First-principles data

## ZnIn$_{2}$S$_{4}$ (#11)
r2SCAN meta-GGA results
magnetic moment: 0.00 μB/formula unit

## Ca$_{2}$CoRu$_{3}$B$_{4}$ (#115)
r2SCAN meta-GGA results
magnetic moment: 0.00 μB per formula unit

## Li$_{5}$GaSe$_{4}$ (#121)
HSE06 hybrid DFT results
total magnetic moment per formula unit: 0.00 μB

## UAgAl (#194)
DFT-LDA results
remark: another spin order may be lower
net moment m per formula unit: 2.46 μ_B

## cubic Li$_{2}$S
r2SCAN meta-GGA results
magnetic moment: 0.00 μB per formula unit

## K$_{2}$MnI$_{3}$Cl$_{3}$ (#42)
DFT (PBEsol) results
remark: another spin order may be lower
magnetic moment: 3.07 μB/formula unit

## NaCuIn$_{2}$Te$_{4}$ (#82)
r2SCAN meta-GGA results
net magnetic moment: 0.00 μB per formula unit

## V$_{2}$OF$_{8}$ (#13)
r2SCAN+U results
magnetic moment: 0.00 μB/formula unit

## SrGd$_{2}$Ta$_{2}$O$_{9}$ (#36)
PBE+U results
net magnetic moment: 0.00 μB per formula unit

## inverse Heusler Fe$_{2}$NiAl
TPSS results
magnetic moment: 4.79 μB/formula unit

## double perovskite La$_{2}$MgSnO$_{6}$
HSE06 hybrid DFT results
magnetic moment: 0.00 μB per formula unit

## Ti2Al2C3O (P-3m1)
r2SCAN meta-GGA results
total magnetic moment: 0.00 μB/formula unit

## WCuSi (#164)
r2SCAN meta-GGA results
total spin moment per formula unit: 0.00 μB

## MgHg$_{2}$CoTe$_{4}$ (#121)
r2SCAN meta-GGA results
magnetic moment: 0.00 μB/formula unit

## Cs$_{2}$Mg$_{3}$SnP$_{4}$ (#8)
r2SCAN+rVV10 results
total magnetic moment: 0.00 μB/formula unit

## NaCuMn3Se4 (Pmn21)
r2SCAN meta-GGA results
net moment: 0.00 μB/formula unit

## CuHfF$_{6}$ (#148)
vdW-DF-cx results
remark: another spin order may be lower
magnetic moment: 1.00 μB/formula unit

## CaH (#129)
vdW-DF3-opt2 results
magnetic moment: 0.00 μB/formula unit

## AgSnSeI (P3m1)
r2SCAN meta-GGA results
magnetic moment: 0.00 μB per formula unit

## BaNiTe$_{2}$ (#63)
r2SCAN meta-GGA results
magnetic moment: 0.00 μB/formula unit

## H$_{4}$MnO$_{2}$Cl$_{2}$ (#12)
r2SCAN+D3(BJ) results
remark: not the ground state
magnetic moment: 5.00 μB per formula unit

## MnNi$_{6}$Hg (#123)
N12 results
remark: another spin order may be lower
total magnetic moment: 5.35 μB per formula unit

## CsNa$_{2}$(CO$_{3}$)$_{2}$ (#12)
r2SCAN meta-GGA results
net moment m per formula unit: 1.00 μ_B

## LiMnI$_{3}$ (#12)
r2SCAN+rVV10 results
magnetic moment: 0.00 μB/formula unit

## Co$_{3}$In$_{3}$P$_{4}$ (#36)
r2SCAN+rVV10 results
remark: the magnetic order is undecided
magnetic moment: 0.48 μB per formula unit

## ZnInGaAl$_{2}$ (#107)
r2SCAN meta-GGA results
total spin moment: 0.00 μB/formula unit

## FeCN$_{2}$ (#166)
WC results
total magnetic moment: 0.00 μB/formula unit

## YMgOsH$_{6}$ (#216)
r2SCAN meta-GGA results
magnetic moment per formula unit: 0.00 μB

## CrPb$_{2}$ (#180)
HSEsol results
remark: another spin order may be lower
net magnetic moment: 4.62 μB per formula unit

## LiCuO2 (P21/m)
r2SCAN+U+rVV10 results
net magnetic moment: 0.00 μB per formula unit

## LiV$_{2}$SbOF$_{14}$ (#9)
r2SCAN+U+rVV10 results
net moment: 0.00 μB/formula unit

## SrInCrO$_{4}$ (#62)
r2SCAN meta-GGA results
net moment m per formula unit: 0.00 μ_B